| Formula | Space group | Method | Result |
|---|---|---|---|
| CdHgPBr | No. 25 | PBEsol | unit cell volume (4 atoms) 116.7 Å³ |
| orthorhombic Bi₂Se₃ | - | r²SCAN+rVV10 | unit cell volume 587.4 Å³; number of atoms in the cell 20 |
| Ag₂MgGeS₂Te₂ | No. 42 | PET-OMat-S (machine-learned potential) | unit cell volume 877.3 Å³; number of formula units Z 4; volume per atom 27.42 Å³ |
| ZrCoGe | No. 194 | mBEEF | unit cell volume 91.44 Å³; number of atoms in the cell 6 |